{"compound": "Ge8Se7S", "space_group": "#2", "system": "As incorporated on the Ge sublattice (As_Ge), 2i Wyckoff site with reduced coordinates (0.35, 0.46, 0.12)", "method": "hybrid DFT (HSE06)", "transition level above valence band (+1/-1) [eV]": 0.92, "transition level below conduction band (+1/-1) [eV]": 0.51}